{"compound": "tetragonal CdAs2", "space_group": "P4_12_12, No. 92", "method": "r2SCAN+rVV10", "remark": "without LO-TO splitting", "highest phonon wavenumber at q = 0 (without LO–TO splitting) [1/cm]": 269}
{"compound": "CaLu3Se4", "space_group": "Cmmm", "method": "SevenNet-0 (machine-learned potential)", "remark": "without LO-TO splitting", "highest phonon wavenumber at q = 0 (without LO–TO splitting) [1/cm]": 206}